ordered Hf0.5Zr0.5O2 (P21212, orthorhombic) by RPBE -> unit cell volume 154.4 Å³, number of atoms in the cell 12
monoclinic Ba2Hf2ZrO8 (C2/m, monoclinic) by OFR2 -> unit cell volume (Z = 2) 419.1 Å³, volume per atom 16.12 Å³
tetragonal YOCl (P4/nmm, tetragonal) by MACE-MPA-0 (machine-learned potential) -> unit cell volume (Z = 2) 101.3 Å³, volume per atom 16.88 Å³
LuGaO3 (R-3c) by WC -> unit cell volume (hexagonal axes) 328.4 Å³, number of atoms in the cell 30
LaIr3Ga4 (P4/mmm) by DFT (r2SCAN) -> unit cell volume 146.6 Å³, number of atoms in the cell 8
trigonal Sn2PtS5Se (P3m1, trigonal) by r2SCAN+rVV10 -> unit cell volume 198.3 Å³, number of atoms in the cell 9
Mg2Y (I4/mmm) by MACE-MPA-0 (machine-learned potential) -> unit cell volume 156.3 Å³, number of formula units Z 2
monoclinic Ti4CSe5 (C2/m, monoclinic) by DFT (r2SCAN) -> unit cell volume (20 atoms) 369.0 Å³
Sc3O4 (I-43m) by DFT (r2SCAN) -> unit cell volume 701.7 Å³, number of atoms in the cell 56, volume per atom 12.53 Å³
orthorhombic Gd3IrGa2AlGe2 (Amm2, orthorhombic) by DFT (r2SCAN) -> unit cell volume (18 atoms) 360.5 Å³
rhombohedral Ir2Cu2Pd (R-3m, rhombohedral) by DFT-LDA -> unit cell volume (hexagonal axes, 15 atoms) 194.1 Å³
rhombohedral Hf3TiO8 (R-3m, rhombohedral) by DFT (r2SCAN) -> unit cell volume (hexagonal axes) 370.5 Å³, number of formula units Z 3
Pd3Nb2Se8 (Pbam) by PET-OMat-S+D3(BJ) (machine-learned potential) -> unit cell volume 562.2 Å³, number of formula units Z 2
rhombohedral TiSHI (R3m, rhombohedral) by rVV10 -> unit cell volume (hexagonal axes) 215.6 Å³, number of atoms in the cell 12, volume per atom 17.97 Å³
monoclinic Pd5Au4 (C2/m, monoclinic) by DFT (r2SCAN) -> unit cell volume 289.9 Å³, number of atoms in the cell 18
tetragonal CrMoO6 (P4mm, tetragonal) by PBE+U -> unit cell volume (8 atoms) 119.4 Å³
monoclinic Sb2SSe2 (C2/m, monoclinic) by HSE06+D3(BJ) -> unit cell volume 245.6 Å³, number of atoms in the cell 10
tetragonal V2O5 (I4/mmm, tetragonal) by r2SCAN+rVV10 -> unit cell volume (Z = 16) 1294 Å³
HfWZn6 (P4/mmm) by PET-OMat-S (machine-learned potential) -> unit cell volume (Z = 1) 123.0 Å³, volume per atom 15.37 Å³
cinnabar CdTe by PET-OMat-S (machine-learned potential) -> unit cell volume 193.9 Å³, number of atoms in the cell 6
Mn2IrPt (P4/mmm) by DFT (r2SCAN) -> unit cell volume 56.60 Å³, number of atoms in the cell 4
Li2AuH5 (I4mm) by PBEsol+D3 -> unit cell volume 138.6 Å³, number of formula units Z 2
orthorhombic Sr2CuO3 (Immm, orthorhombic) by BEEF-vdW -> unit cell volume (Z = 2) 182.5 Å³
half-Heusler TiIrAs by MS0 -> unit cell volume 203.4 Å³, number of atoms in the cell 12, volume per atom 16.95 Å³